DFT results

ScGa2RhO6 (P-3m1, no. 164) (temperature: 300) was studied in Boltzmann equation in PET-MAD, on a structure that the potential relaxed and DFT didn't, where its directionally averaged lattice contribution to the thermal conductivity at 300 K (MLFF + BTE) equals 21.15 W/m·K, its κph at 300 K along the most thermally conductive direction, from the BTE using a machine learning potential (MLP) equals 24.38 W/m·K, its MLIP-BTE phonon thermal conductivity at 300 K, minimised over all directions equals 14.69 W/m·K, its lattice thermal conductivity anisotropy ratio κ_max/κ_min at 300 K (BTE, machine-learned potential) equals 1.66, its average lattice thermal conductivity without isotope scattering at 300 K from the Boltzmann transport equation with a machine-learned interatomic potential equals 21.30 W/m·K and its phonon ⟨Γ/ω⟩ at 300 K (MLIP, BTE) equals 2.16 %. Within r²SCAN+rVV10, lanthanum monotelluride (LaTe) (P63/mmc, no. 194) is found to have a density of states at the Fermi level with spin-orbit coupling of 0.62 per eV per atom. Within PBEsol, the (10-1) surface of Zr2S3 (C2/m) is found to have an E_vac − EF of 4.15 eV. Pt interstitial migration in SiGe (ordered zinc-blende, q = 0) was studied in RPA+ on HSE06's orbitals, where its 3D migration barrier equals 0.52 eV.